First-principles data

We ran PBEsol on InGa4As5 (R3m) and found that its unit cell volume (hexagonal axes) is 712.3 Å³ and its number of formula units Z is 3.
We ran LDA on quaternary Heusler CoCrFeGe and found that its unit cell volume (16 atoms) is 174.7 Å³.
When Zr2HfSnTe8 (P2/m) is calculated with MACE-MPA-0 (machine-learned potential), the unit cell volume is 420.3 Å³ and the number of formula units Z is 1.
We ran MACE-MPA-0+D3(BJ) (machine-learned potential) on Al2SrTe4 (P4/nbm, #125) and found that its unit cell volume is 450.7 Å³ and its number of formula units Z is 2.
When I3Zr (Pmmn, #59) is calculated with SCAN, the unit cell volume is 653.8 Å³, the number of formula units Z is 4 and the volume per atom is 40.86 Å³.
When ordered AlP0.75As0.25 (R3m, #160) is calculated with GFN1-xTB (tight binding), the unit cell volume (hexagonal axes) is 515.2 Å³ and the number of atoms in the cell is 24.
When BrCl4Cs2IS (I4mm, #107) is calculated with r2SCAN+D3(BJ)-ATM+SOC, the unit cell volume is 576.0 Å³ and the number of atoms in the cell is 18.
When Li2Sc2Ti3RuO12 (P1) is calculated with r2SCAN, the unit cell volume is 205.1 Å³, the number of atoms in the cell is 20 and the volume per atom is 10.26 Å³.
We ran r2SCAN on Zr5GaSb2 (I4/mcm) and found that its unit cell volume is 684.2 Å³, its number of formula units Z is 4 and its volume per atom is 21.38 Å³.
When K3H(BH4)2 (P-3m1) is calculated with r2SCAN+rVV10, the unit cell volume is 185.4 Å³, the number of formula units Z is 1 and the volume per atom is 13.24 Å³.
When Cs3Cu2I5 (Pnma, #62) is calculated with rev-vdW-DF2, the unit cell volume is 1663 Å³ and the number of formula units Z is 4.
We ran r2SCAN+rVV10 on Zn2InNS2 (Imm2) and found that its unit cell volume (12 atoms) is 215.2 Å³ and its volume per atom is 17.93 Å³.
When H2Li2Pt (I4/mmm, #139) is calculated with r2SCAN, the unit cell volume is 98.40 Å³ and the number of formula units Z is 2.
When Al3AsGaN3 (P3m1, #156) is calculated with r2SCAN, the unit cell volume (8 atoms) is 105.3 Å³.
When B4PtV3 (Pmmm, #47) is calculated with optPBE-vdW, the unit cell volume (Z = 1) is 76.95 Å³.
We ran MACE-MPA-0 (machine-learned potential) on Ru5SnTi4 (P4/mmm, #123) and found that its unit cell volume is 149.9 Å³ and its number of atoms in the cell is 10.
When Cd3S5Se3Zn5 (P3m1, #156) is calculated with PET-OMat-S+D3(BJ) (machine-learned potential), the unit cell volume is 364.1 Å³ and the number of formula units Z is 1.
When Au5Cr (Amm2, #38) is calculated with r2SCAN, the unit cell volume (Z = 2) is 207.0 Å³ and the volume per atom is 17.25 Å³.
We ran r2SCAN on CuGa2NiPd4 (P4/mmm, #123) and found that its unit cell volume is 108.5 Å³, its number of atoms in the cell is 8 and its volume per atom is 13.56 Å³.
We ran RPBE on TiO2 (Fd-3m) and found that its unit cell volume (Z = 8) is 600.8 Å³.
When Al2Cu2NiPtTa2 (P-4m2, #115) is calculated with SG4, the unit cell volume is 112.7 Å³ and the number of formula units Z is 1.
When HLi3O5Te (P-1, #2) is calculated with r2SCAN, the unit cell volume (Z = 2) is 186.4 Å³.
When CdTiTeO6 (P312) is calculated with PET-OMAD-S+D3(BJ) (machine-learned potential), the unit cell volume is 110.4 Å³ and the number of formula units Z is 1.
We ran PBE0 on BaCa2SeO6 (R-3) and found that its unit cell volume (hexagonal axes, Z = 3) is 424.2 Å³.